Simulation summary

| formula | space group | method | result |
|---|---|---|---|
| InCu₂BS₄ | I4̄ | r²SCAN | unit cell volume (Z = 2) 279.3 Å³ |
| HfHgCuAgS₄ | I4̄ | GGA-PBEsol | unit cell volume 354.5 Å³; number of formula units Z 2 |